Ga4AlSb5 (space group I-4m2) was studied in DFT (r2SCAN), where its volume of the conventional unit cell (20 atoms) equals 579.4 Å³ and its volume per atom equals 28.97 Å³.

Within r2SCAN+rVV10, the lead titanium oxide Pb3TiO6 (space group Cmc2_1, #36) is found to have a volume of the unit cell (40 atoms) of 608.4 Å³.

niobium iron antimonide (space group F-43m, #216) was studied in DFT (r2SCAN), where its cell volume V equals 208.0 Å³ and its number of atoms in the cell equals 12.

Within DFT (r2SCAN), the ruthenium indium fluoride RuInF6 (space group R-3m, #166) (remark: not the ground state) is found to have a cell volume (hexagonal axes, 24 atoms) of 365.9 Å³.

strontium hexafluorozirconate (space group Fm-3m, #225) was studied in DFT (PBE), where its unit cell volume (32 atoms) equals 712.3 Å³.

the Sc-Sn compound Sc2Sn5 (space group Pmmn, #59) was studied in DFT (PBEsol), where its unit cell volume (Z = 2) equals 328.3 Å³.

manganese diselenide (space group Pa-3, #205) was studied in DFT (PBEsol), where its unit cell volume (Z = 4) equals 195.1 Å³.

Within hybrid DFT (HSE06), Ba4BiNSe (space group I4mm, #107) is found to have a cell volume V of 505.1 Å³ and a number of atoms in the cell of 14.

wurtzite boron nitride was studied in r2SCAN+D4, where its unit cell volume (Z = 2) equals 23.45 Å³ and its volume per atom equals 5.862 Å³.

HfNF (space group Imma, #74) was studied in DFT (r2SCAN), where its unit cell volume equals 180.6 Å³ and its number of formula units Z equals 4.

chromium(II) chloride (space group Pnnm, #58) was studied in hybrid DFT (HSE06), where its unit cell volume equals 150.7 Å³ and its number of atoms in the cell equals 6.

Within MACE-MPA-0 (machine-learned potential), the Cu-Sn compound CuSn (space group I4/mmm, #139) is found to have a unit cell volume (8 atoms) of 158.2 Å³.

Within PBE0, ordered In0.5Ga0.5P0.75Sb0.25 (space group Amm2, #38) is found to have a unit cell volume (16 atoms) of 398.2 Å³.

Ta6Cu5Al5Si2 (space group C2/m) was studied in DFT (PBE), where its cell volume V equals 519.1 Å³ and its number of atoms in the cell equals 36.

CaPb2SnTe4 (space group P4/mmm) was studied in DFT (r2SCAN), where its cell volume V (8 atoms) equals 271.0 Å³.

Within DFT (PBEsol), hexagonal lanthanum oxysulfide is found to have a cell volume V (Z = 1) of 95.97 Å³.

Within optB88-vdW, the niobium molybdenum nitride NbMoN (space group P31m, #157) is found to have a conventional cell volume (Z = 3) of 116.8 Å³.

Within DFT (PBEsol), the Fe-Co-Li compound FeCo5Li2 (space group I4/mmm, #139) is found to have a unit cell volume (16 atoms) of 172.5 Å³.

Within DFT (PBEsol), the Ta-Nb-Bi compound TaNbBi2 (space group Pc, #7) is found to have a unit cell volume of 178.8 Å³ and a number of formula units Z of 2.

Within DFT (PBE), the zirconium lead silicide Zr2PbSi3 (space group C2/m, #12) is found to have a volume of the unit cell (24 atoms) of 455.1 Å³.

Within DFT (r2SCAN), the Pd-Au-Cu-Sn compound PdAuCuSn2 (space group P3m1, #156) is found to have a unit cell volume (10 atoms) of 190.3 Å³ and a volume per atom of 19.03 Å³.

Within HISS+SOC, the Ba-Ag compound Ba2Ag (space group P-3m1, #164) is found to have a unit-cell volume (Z = 1) of 163.9 Å³.

Within DFT (PBEsol), SrAuP (space group I41md) is found to have a cell volume V (Z = 4) of 269.7 Å³.

the neodymium palladium antimonide Nd2Pd3Sb4 (space group P4mm, #99) was studied in r2SCAN+rVV10, where its unit cell volume (9 atoms) equals 209.2 Å³.

Within DFT (PBEsol), ordered Ga0.5Al0.5P (space group P3m1, #156) is found to have a unit cell volume of 82.32 Å³ and a number of atoms in the cell of 4.

Within DFT (PBEsol), HgZn4S2Te3 (space group Cm, #8) is found to have a unit cell volume of 506.9 Å³, a number of formula units Z of 2 and a volume per atom of 25.35 Å³.

the Ti-Pd-In compound Ti3Pd5In (space group P4/mmm, #123) was studied in DFT (r2SCAN), where its unit cell volume equals 574.9 Å³ and its number of atoms in the cell equals 36.

the platinum nickel silicide PtNi2Si6 (space group P-3m1, #164) was studied in DFT (PBE), where its unit cell volume equals 130.4 Å³, its number of formula units Z equals 1 and its volume per atom equals 14.49 Å³.

the indium aluminum phosphide InAlP2 (space group P3m1, #156) was studied in PET-OMat-S (machine-learned potential), where its unit cell volume equals 94.00 Å³ and its number of formula units Z equals 1.

Within PBE+D3(BJ), NbWSe2Te2 (space group P3m1, #156) is found to have a volume of the conventional unit cell of 135.4 Å³ and a number of formula units Z of 1.

Within DFT (r2SCAN), ordered PdNiSn0.5Ge0.5 (space group C2/m, #12) is found to have a cell volume (24 atoms) of 353.8 Å³.

Within PBE+D3(BJ), Bi4Se5S (space group Pm, #6) is found to have a unit cell volume of 278.0 Å³ and a number of formula units Z of 1.